Simulation summary

Ba2NbSbO6 (R3, no. 146) was studied in GGA-PBE, where its total magnetic moment per atom equals 0.00 μB/atom.